Simulation summary

Crystal	Space group	Method	Remark	Total magnetic moment [μB per formula unit]
Mn4HgSeTe4	I-4	PBEsol+SOC	not the ground state	19.90
La2NiTiO6	P21/c	r2SCAN+U	-	0.00
strontium titanium trioxide	Amm2	DFT (r2SCAN)	-	0.00
CdMnInBr5	C2/c	r2SCAN+U+rVV10	-	0.00